Calculated properties

When ZrZnGaAl (Pmmm) is calculated with DFT (r2SCAN), the interband imaginary permittivity ε″ at 0.5 eV is 5.6, the interband imaginary permittivity ε″ at 0.75 eV is 11, the interband imaginary permittivity ε″ at 1 eV is 12, the interband imaginary permittivity ε″ at 1.25 eV is 12, the interband imaginary permittivity ε″ at 1.5 eV is 13 and the interband imaginary permittivity ε″ at 2 eV is 19.

We ran DFT (r2SCAN) on Ta₄CoZn (P4/mcc) and found that its magnitude of e²qQ/h at the Co site is 13.3 MHz, its highest ν_NQR(Co) is 2.85 MHz, its V_zz(Zn) is 2.23 ×10²¹ V/m², its asymmetry parameter of the electric field gradient at Zn is 0.00, its magnitude of e²qQ/h at the Zn site is 6.57 MHz and its highest ν_NQR(Zn) is 1.97 MHz.

We ran DFT (r2SCAN) on CdSiN₂ (I4̄2d) (at 600 K) and found that its upper cut-off frequency enclosing 50% of the integrated spectral thermal conductivity κ(ω) is 62 1/cm and its upper cut-off frequency enclosing 90% of the integrated spectral thermal conductivity κ(ω) is 319 1/cm.

When Ba₂SrAg₂ (P4/mbm) is calculated with DFT (r2SCAN), the lattice parameter a is 8.891 Å and the c is 4.875 Å.

When BaPtCd₃ (I4mm) (on the lattice of BaPtIn3) is calculated with hybrid DFT (HSE06), the wavenumber of the lowest-lying optical phonon at the Brillouin zone centre (negative if imaginary) is 37.31 1/cm.

We ran r2SCAN+U+rVV10 on Fe(N2H5)2(SO4)2 (P-1) and found that its √⟨u_a²⟩ of H at 298 K is 0.189 Å, its H rms displacement from equilibrium along b, ⟨u_b²⟩^(1/2), at 298 K is 0.188 Å, its r.m.s. amplitude of thermal vibration of H along the c-axis at T = 298 K is 0.195 Å, its √⟨u_a²⟩ of S at 298 K is 0.093 Å and its S rms displacement from equilibrium along b, ⟨u_b²⟩^(1/2), at 298 K is 0.103 Å.

We ran DFT (r2SCAN) on scheelite-type yttrium orthoarsenate (at 600 K) and found that its upper cut-off frequency enclosing 50% of the integrated spectral thermal conductivity κ(ω) is 100 1/cm and its upper cut-off frequency enclosing 90% of the integrated spectral thermal conductivity κ(ω) is 241 1/cm.

We ran DFT (r2SCAN) on Ba₂Pd₆BSb (R3̄m) and found that its minimum Pd–B interatomic distance is 2.12 Å, its minimum Pd–Sb interatomic distance is 2.73 Å and its minimum Ba–Pd interatomic distance is 3.22 Å.

When CaZn₅O₆ (P3m1) is calculated with hybrid DFT (HSE06), the theoretical bandgap is 2.45 eV.

We ran DFT (PBEsol) on ScZr₄Cd (Cmmm) and found that its mass per unit volume is 6.634 g cm⁻³, its average nearest-neighbor distance ⟨d_NN⟩ is 3.040 Å, its lattice parameter a is 4.362 Å, its b lattice parameter is 14.16 Å, its c is 4.233 Å and its ⟨d⟩ from the Cd site to its 12 NNs is 3.156 Å.

We ran r2SCAN with HSE06 band edges on a boron substitutional in elemental silicon-I and found that its ε(−/0) − E_v is 0.05 eV and its E_c − ε(−/0) is 1.09 eV. In experiments on Si (Fd-3m), the defect level above the valence band is 0.046 eV (for B, acceptor, optical ionization) and the defect level above the valence band is 0.044 eV (for B, acceptor, optical ionization).

We ran DFT (r2SCAN) on Sc₄Ga₂CN (P3̄m1) and found that its rigidity modulus is 73.0 GPa, its modulus of elasticity in tension is 178 GPa, its Poisson's ratio is 0.22, its mass per unit volume is 4.36 g cm⁻³, its modulus of hydrostatic compression is 106 GPa and its universal anisotropy factor A_U is 0.03.

We ran r2SCAN+rVV10 on the (112) surface of Sr₅Sb₃F (I4/mcm) (terminated by a half-occupied layer of Sr₂F₂ over Sr) and found that its offset of the empty surface band minimum below the bulk CBM is 0.27 eV and its mean tensile surface stress (τ_11 + τ_22)/2 is 0.4 N/m.

We ran r2SCAN+rVV10 shifted to the HSE06 gap on BaLaAgS₃ (Pnma) and found that its theoretical absorption onset energy minus bandgap is 0.50 eV, its E_onset (direct absorption, α = 10/μm) is 3.89 eV, its direct contribution to the absorption coefficient at 589 nm is 0.00 per μm and its theoretical maximum power conversion efficiency of a 0.5 μm thick solar cell from direct absorption is 3.0 %.

We ran BLYP on FeCo2Rh (Pmm2) (remark: not the ground state; doubtful: it includes the strain energy of another functional's geometry) and found that its E_f is 0.10 eV per atom.

We ran r2SCAN with HSE06 band edges on europium at the silver position in orthorhombic AGS (in the growth that favours it most) (remark: further charges may be stable) and found that its formation energy for E_F in the middle of the band gap is 1.10 eV.